Calculated properties

Crystal  Space group  Case  Functional  Remark  Result
Ni4ScSi (2 0 1)  #66  without spin polarization  r²SCAN  -  surface energy per unit area 2.16 J/m²
Sr2YIrO6  P21/c  (010) surface  r²SCAN  -  surface energy per unit area 1.38 J/m²
Sr3PtSn3  P-1  Sb substituting for Sn (next to 1 Pt and 1 Sn), 1 in 12  r²SCAN+D3(BJ)-ATM  -  electronic DOS in a window of about ±0.4 eV centered on the Fermi energy 0.384 states/eV per atom
clinopyroxene zinc metasilicate  #15  antisite Si on the Zn sublattice, 4e site at (0, 0.77, 0.25), most favorable growth conditions for the defect  r²SCAN with HSE06 band edges  further charges may be stable  formation energy at the VBM for charge state +2 -5.40 eV; formation energy at the VBM for charge state +1 -0.71 eV; formation energy at the VBM for charge state 0 3.98 eV
Bi2CuO4  P4/ncc  -  r²SCAN  -  Bi-projected mean phonon frequency 107 1/cm; Cu-projected mean phonon frequency 222 1/cm; O-projected mean phonon frequency 388 1/cm
(001)-oriented PdSi contact on (111)-oriented silicon, with arsenic substituted for silicon at the interface  -  2D concentration of 1.3×10¹⁴ atoms per cm²  HSE06  the reference site may not be converged; an idealized interface; the same calculation in r2SCAN failed its lab check  energy of segregation from the silicon interior to the interface -0.64 eV; interface segregation energy with respect to a bulk-like site in PdSi -0.72 eV; site energy inside PdSi with respect to that inside Si 0.08 eV
chalcopyrite zinc silicon phosphide  -  Cr dopant on a Zn site  r²SCAN with HSE06 band edges  -  transition level ε(1+/0) measured from the VBM 0.63 eV; transition level ε(1+/0) measured down from the CBM 1.36 eV; transition level ε(0/1−) measured from the VBM 1.44 eV; transition level ε(0/1−) measured down from the CBM 0.55 eV
Sc3O4I  #63  -  HSE06  -  calculated Eg^dir 4.79 eV; calculated Eg (with SOC) 4.51 eV; calculated minimum vertical band gap in the presence of SOC 4.55 eV